Calculated properties

* a-Zr0.8Al0.2O1.16N0.5/gallium nitride: r2SCAN with hybrid band edges (remark: a learned potential made the glass) valence band offset (barrier for holes) 0.129 eV
* film of crystalline Re3W on a-ZrO2: r2SCAN with HSE06 band edges (remark: a learned potential made the glass; doubtful) φBp 3.735 eV
* film of IrTi on a-HfO2: r2SCAN with HSE06 band edges (remark: a learned potential made the glass; doubtful) φBp 3.99 eV
* film of IrV on a-Al2O3: r2SCAN with HSE06 band edges (remark: a learned potential made the glass; doubtful) φBp 4.132 eV